Computed values

## Na2MoO4 in Fd-3m
PBE0 results
volume of the conventional unit cell: 757.1 Å³
number of atoms in the cell: 56

## NaGeAs in P63mc
r2SCAN meta-GGA results
volume of the conventional unit cell: 140.6 Å³
number of atoms in the cell: 6
volume per atom: 23.44 Å³

## Tl2BeGeTe4 in I-42m, #121
PET-OMat-S (machine-learned potential) results
volume of the conventional unit cell: 495.0 Å³
number of formula units Z: 2

## Ge2Sc3BiSe4Te4 in Pmm2
DFT (PBE) results
volume of the conventional unit cell (14 atoms): 396.6 Å³
volume per atom: 28.33 Å³

## Zn3Cd4S7 in R3m, #160
Stillinger-Weber (force field) results
volume of the conventional unit cell (hexagonal axes): 945.0 Å³
number of atoms in the cell: 42
volume per atom: 22.50 Å³

## InAl2Ti6N3 in C2/m, #12
SG4 results
volume of the conventional unit cell: 320.0 Å³
number of formula units Z: 2

## La3SrSi4 in Amm2, #38
r2SCAN meta-GGA results
volume of the conventional unit cell (16 atoms): 421.9 Å³

## HgLi2SiS2Se2 in Fmm2, #42
DFT-LDA results
volume of the conventional unit cell: 670.2 Å³
number of atoms in the cell: 32

## WPb2CaO6 in C2/m, #12
DFT (PBEsol) results
volume of the conventional unit cell (20 atoms): 280.0 Å³

## Ca3Mg3Ge2O2 in Fmm2
SG4 results
volume of the conventional unit cell (40 atoms): 711.7 Å³

## RbAsO3 in Pm-3m
DFT (PBEsol) results
volume of the conventional unit cell (5 atoms): 58.32 Å³

## YAg2Sr in Fm-3m, #225
DFT-LDA results
volume of the conventional unit cell (16 atoms): 385.3 Å³

## PdBa2PH in P2_1/m, #11
DFT (PBEsol) results
volume of the conventional unit cell (10 atoms): 245.2 Å³

## GeSe2 (germanium(IV) selenide) in P-3m1, #164
r2SCAN+D3(BJ) results
volume of the conventional unit cell: 68.53 Å³
number of formula units Z: 1

## Mg2Cd3Se5 in Imm2, #44
DFT (PBEsol) results
volume of the conventional unit cell: 547.3 Å³
number of formula units Z: 2

## SnPbGe2 in Pmm2
PET-OMAD-S (machine-learned potential) results
volume of the conventional unit cell: 120.1 Å³
number of formula units Z: 1

## wurtzite GaP in P63mc
MACE-MPA-0+D3(BJ) (machine-learned potential) results
volume of the conventional unit cell: 81.36 Å³
number of atoms in the cell: 4

## Ge2BiInTe5 in R3m
rev-vdW-DF2 results
volume of the conventional unit cell (hexagonal axes, Z = 3): 828.9 Å³

## Cd4Hg in P-3m1, #164
r2SCAN meta-GGA results
volume of the conventional unit cell (5 atoms): 113.2 Å³

## CuRhLaCa in Amm2, #38
MACE-MPA-0 (machine-learned potential) results
volume of the conventional unit cell (Z = 2): 191.1 Å³

## NiTa3O8 in Cm, #8
MACE-MPA-0 (machine-learned potential) results
volume of the conventional unit cell: 325.3 Å³
number of formula units Z: 2

## GaIrFeTi in F-43m, #216
AM05 results
volume of the conventional unit cell (Z = 4): 207.6 Å³

## Cr2Cu9Sb3 in Pm
DFT (PBE) results
volume of the conventional unit cell: 208.3 Å³
number of atoms in the cell: 14

## Pt7LuCa2P3 in I-4m2, #119
SG4 results
volume of the conventional unit cell: 441.5 Å³
number of atoms in the cell: 26